Computed values

Calculations on valence-band holes in SrGaAlSe4 (strontium gallium aluminum selenide) (P4/nbm, No. 125) with HSE06 with spin–orbit coupling yield a Seebeck coefficient S at T = 600 K and doping concentration 1e+18 cm⁻³ of 690 μV/K, a Seebeck coefficient S at T = 600 K and doping concentration 1e+19 cm⁻³ of 491 μV/K, a Seebeck coefficient S at T = 600 K and doping concentration 1e+20 cm⁻³ of 294 μV/K and a Seebeck coefficient S at T = 600 K and doping concentration 1e+21 cm⁻³ of 108 μV/K.
Calculations on the point defect Mg_Al in Ba2YAlSe5 (barium yttrium aluminum selenide) (P-1, No. 2) with r²SCAN+rVV10 with HSE06 band edges (remark: further charges may be stable) yield a ZPL of the conduction-band-to-defect transition (initial charge state 0) of 1.86 eV, a relaxation energy for electron capture in charge state 0 of 0.67 eV, an average phonon energy ⟨ħω⟩ for electron trapping at a defect of charge 0 of 20 meV, a lower bound on the Huang–Rhys factor S for electron capture in charge state 0 of 32.8, a classical energy barrier to non-radiative electron capture by the defect in charge state 0 of 0.53 eV and an emission maximum assuming radiative electron capture by a center of charge 0 of 1.19 eV.
With PBEsol, we obtain for CuF3 (R-3c) (-2.4% biaxial strain in the (10-10) plane) a min. optical phonon freq. at Γ (imag. as negative) of 97.49 cm^-1.
Calculations on TbScGe (terbium scandium germanide) (I4/mmm, No. 139) with r2SCAN (remark: 4f moments left out) yield a net magnetization of 0.3 μ_B/atom.
Calculations on CaLa2B10O19 (C2) with r2SCAN yield an elastic stiffness constant C11 of 217 GPa, an elastic stiffness constant C12 of 66.8 GPa, an elastic stiffness constant C13 of 70.4 GPa, an elastic stiffness constant C22 of 253 GPa, an elastic stiffness constant C23 of 53.2 GPa and an elastic stiffness constant C33 of 229 GPa.
Calculations on Rb2AcPuS4 (P2/m) with r²SCAN+rVV10 yield a magnetisation μ0M of 0.24 T.
Calculations on Pb3TcO6 (lead technetium oxide) (Cmc21, No. 36) with r²SCAN+rVV10 yield a Vzz(Tc) of 10.3 ×10²¹ V/m², an EFG asymmetry parameter η at the Tc site of 0.02, a Tc quadrupolar coupling magnitude of 32.1 MHz and a highest-frequency Tc NQR line of 5.35 MHz.
Calculations on Y2CrSbO7 (Imma, No. 74) with r²SCAN+U yield a bulk/shear modulus ratio of 1.73, a longitudinal sound velocity vL of 7.67 km s⁻¹, a shear sound velocity of 4.38 km s⁻¹, an average sound velocity of 4.87 km s⁻¹, a ΘD of 633 K and a minimum phonon thermal conductivity of 1.7 W/(m K).
Calculations on ScP3O9 (Cc, No. 9) with r2SCAN (remark: signs depend on the cell's orientation) yield an electronic EO coefficient r42^el of 0.49 pm/V, an electronic EO coefficient r23^el of 0.49 pm/V, an electronic EO coefficient r11^el of 0.27 pm/V, an electronic EO coefficient r13^el of -0.13 pm/V, an electronic EO coefficient r33^el of -0.15 pm/V and an electronic EO coefficient r21^el of 0.03 pm/V.
Calculations on Y7Fe4C9 (yttrium iron carbide) (C2/m, No. 12) with r2SCAN yield an elastic stiffness constant C11 of 260 GPa, an elastic stiffness constant C12 of 54.2 GPa, an elastic stiffness constant C13 of 71.1 GPa, an elastic stiffness constant C22 of 264 GPa, an elastic stiffness constant C23 of 36.0 GPa and an elastic stiffness constant C33 of 214 GPa.
Calculations on the point defect Ta_i in M'-LuTaO4 (P2/c, No. 13) with r²SCAN with HSE06 band edges yield a number of unpaired electrons in the +5 charge state of 0.00, a number of unpaired electrons in the +4 charge state of 1, a number of unpaired electrons in the +3 charge state of 0.00, a number of unpaired electrons in the +2 charge state of 1, a number of unpaired electrons in the +1 charge state of 0.00 and a number of unpaired electrons in the 0 charge state of 1.
With LDA, we obtain for Fe6PtPd (Fm-3m) a net magnetization of 1.9 μ_B/atom.
With HSE06+D3(BJ), we obtain for C20H10Cl8O4 (P-1) (remark: doubtful) an electron effective mass m* of 2.16 m_e.
Calculations on K3CeBi2Te6 (potassium cerium bismuth telluride) (C2/m, No. 12) with r²SCAN+rVV10 yield a spacing between the uppermost valence band and the next one of like spin of 0.96 eV and a splitting between the highest spin-up and highest spin-down valence states of 0.96 eV.
With PBEsol, we obtain for TiPdGe (F-43m) (-1.5% biaxial strain in the (110) plane) an E_strained − E_unstrained of 6.331 meV per atom and an average in-plane stress (tensile positive) of -4.071 GPa.
Calculations on In2F3 (C2/m) with HSE06 yield a calculated min. direct gap of 2.67 eV and a bandgap calculated with spin–orbit coupling (SOC) of 1.71 eV.
Calculations on the point defect Li_Mg in ordered Mg0.75Hg0.25Te (P-43m, No. 215) (Δμ at the growth limit of lowest defect ΔHf) with r²SCAN+rVV10 with HSE06 band edges yield a ΔEf(q = +1) with the Fermi energy at the VBM of 0.75 eV, a ΔEf(q = 0) with the Fermi energy at the VBM of 1.06 eV and a ΔEf(q = -1) with the Fermi energy at the VBM of 1.43 eV.
With HSE06, we obtain for the Sr2ZnSbN (100) surface (P21/m, No. 11) (N-terminated, with 2 Sr beneath, from the bulk band edges) a surface ionization potential of 2.4 eV.
Calculations on La4In2C (lanthanum indium carbide) (I41/amd, No. 141) with r2SCAN yield a Vzz(In) of -11.4 ×10²¹ V/m², an EFG asymmetry parameter η at the In site of 0.52, an In quadrupolar coupling magnitude of 213 MHz, a highest-frequency In NQR line of 34.7 MHz and a Vzz(C) of -0.04 ×10²¹ V/m².
Calculations on Ca3CdZnAs2S2 (R3m) with r²SCAN+rVV10 yield a shear modulus G of 38 GPa and an E of 94 GPa.
Calculations on Ta2FeCoIr2Zn2 (P-4m2, No. 115) with r2SCAN yield an occupation n_5d per Ta atom of 4.1, a DOS-weighted average of E − EF over occupied Ta 5d states of -3.16 eV, an occupation n_3d per Fe atom of 6.9, a DOS-weighted average of E − EF over occupied Fe 3d states of -1.95 eV, an occupation n_3d per Co atom of 7.9 and a DOS-weighted average of E − EF over occupied Co 3d states of -2.19 eV.
With r2SCAN, we obtain for ScMgGe (scandium magnesium germanide) (Pnma, No. 62) an average QTAIM atomic volume of Sc of 13.3 Å^3, an average QTAIM atomic volume of Mg of 6.7 Å^3 and an average QTAIM atomic volume of Ge of 38.6 Å^3.
Calculations on Ca4As2Se (Fd-3m, No. 227) with HSE06 yield an electronic part of the relative permittivity (εel) of 4.99, a refractive index n of 2.23, an optical anisotropy Δn of 0.000, a reflectance R (hν < Eg) of 0.146 and a clamped-ion polarisability of 30.9 Å³ per formula unit.
Calculations on the point defect V_Cd in Ag2CdSiTeSe3 (Cm, No. 8) with r²SCAN+rVV10 with HSE06 band edges yield a (0/−1) defect level above the top of the valence band of 0.28 eV, a (0/−1) defect level below the bottom of the conduction band of 0.93 eV, a (−1/−2) defect level above the top of the valence band of 0.34 eV and a (−1/−2) defect level below the bottom of the conduction band of 0.87 eV.
With r2SCAN, we obtain for Ba2TmReO6 (Fm-3m) a shear modulus G of 74.3 GPa, an E of 193 GPa, a Poisson's ratio of 0.30, a mass density of 8.37 g/cm3, a modulus of hydrostatic compression of 161 GPa and an AU of 0.03.
With r2SCAN, we obtain for intermetallic ZrTi3Zn (Cmcm, No. 63) a Zn quadrupolar coupling magnitude of 4.16 MHz and a highest-frequency Zn NQR line of 1.23 MHz.
Calculations on intermetallic Ta6VFe5 (Cmmm, No. 65) with r2SCAN yield a total DOS at the Fermi energy calculated with SOC of 0.75 per eV per atom and a binding energy per atom relative to free atoms (SOC included) of 6.10 eV/atom.
With rVV10, we obtain for a free-standing 2D crystal of CdClI (P21/m, No. 11) (1-layer) a cleavage energy of 0.2 J m⁻².
With r2SCAN, we obtain for ErSH (P-6m2, No. 187) a formation energy from the elements of -1.8 eV/atom.
With r2SCAN, we obtain for intermetallic La6ZnGa5 (Immm, No. 71) an unscreened intraband plasma energy of 2.94 eV, a first (lowest) plasmon energy of 12.41 eV, a negative of the ratio of the real to the imaginary part of the permittivity at 633 nm of 0.06, a solar energy absorption of an opaque layer of 39 %, a visible transmittance T_vis at a film thickness of 10 nm of 18 % and a spectral width of the indefinite-permittivity range of 0.00 eV.
Calculations on Ba3NpS6 (barium neptunium sulfide) (R-3c, No. 167) with r²SCAN+rVV10 shifted to the HSE06 gap yield a long-wavelength refractive index of 2.51, an electronic part of the relative permittivity (εel) of 6.31, an index of refraction at 589 nm of 2.81, a long-wavelength Δn of 0.106, a double refraction for 589 nm light of 0.301 and an absorption threshold for vertical transitions at α = 1 μm⁻¹ of 1.60 eV.
Calculations on intermetallic Nb2RuMo (Pmmm, No. 47) with r2SCAN yield a mean atomic volume of 16 A^3/atom.